DFT-HSE06 predicts that YBaKF₆ in P6̄ has a unit cell volume (9 atoms) of 136.8 Å³.
AM05 predicts that Al₃PAsSb in C222₁ has a volume of the unit cell of 576.3 Å³ and a number of formula units Z of 4.